| crystal | symmetry | method | calculated band gap [eV] |
|---|---|---|---|
| rhombohedral Bi<sub>2</sub>MgMnO<sub>6</sub> (bismuth magnesium manganese oxide) | #146 | hybrid DFT (HSE06) | 2.91 |